{"compound": "Li3Lu2ScPt3Sn3", "space_group": "Imm2", "method": "hybrid DFT (HSE06)", "cell volume (Z = 2) [Å³]": 425.1}
{"compound": "diamond-cubic Ge", "space_group": "Fd-3m", "method": "RPBE", "cell volume [Å³]": 196.4, "number of atoms in the cell": 8, "volume per atom [Å³]": 24.55}
{"compound": "Cu2HgSiSe4", "space_group": "I-42m", "method": "DFT (r2SCAN)", "cell volume [Å³]": 360.2, "number of formula units Z": 2}
{"compound": "Rb3NaCo2Br8", "space_group": "P-3m1", "method": "r²SCAN+U+rVV10", "cell volume [Å³]": 471.2, "number of atoms in the cell": 14}
{"compound": "anatase-type zirconium(IV) oxide", "method": "DFT (PBE)", "cell volume [Å³]": 175.1, "number of atoms in the cell": 12}
{"compound": "orthorhombic perovskite rubidium niobate", "method": "DFT (r2SCAN)", "cell volume [Å³]": 137.9, "number of formula units Z": 2}
{"compound": "Ti2Au2NiCuZn2", "space_group": "P-4m2", "method": "hybrid DFT (HSE06)", "cell volume (Z = 1) [Å³]": 117.4}
{"compound": "Ba2Au5Sb2As", "space_group": "P-4m2", "method": "DFT (PBEsol)", "cell volume (Z = 1) [Å³]": 252.7}
{"compound": "Ir5Pt", "space_group": "P4/mmm", "method": "vdW-DF-cx", "cell volume (6 atoms) [Å³]": 86.26, "volume per atom [Å³]": 14.38}
{"compound": "MgAl10O16", "space_group": "C2/m", "method": "DFT (r2SCAN)", "cell volume [Å³]": 497.9, "number of atoms in the cell": 54}
{"compound": "wurtzite gallium mononitride", "method": "Tersoff (force field)", "cell volume (4 atoms) [Å³]": 45.52, "volume per atom [Å³]": 11.38}
{"compound": "Hf2ZrAl", "space_group": "Pmm2", "method": "DFT (PBE)", "cell volume [Å³]": 84.19, "number of formula units Z": 1, "volume per atom [Å³]": 21.05}